First-principles data

Compound; Case; Theory; Formation energy with Fermi level in mid gap [eV]
4H-Ge; substitutional nitrogen, 4f site at (1/3, 2/3, 0.16), at the chemical potential limit minimizing the defect formation energy; r2SCAN with HSE06 band edges; 3.35